| Crystal | Symmetry | System | Functional | Transition level above valence band (+2/0) [eV] | Transition level below conduction band (+2/0) [eV] |
|---|---|---|---|---|---|
| Ba2Se2Te | I4/mmm | Te monovacancy (V_Te) | HSE06 hybrid DFT | 0.06 | 1.91 |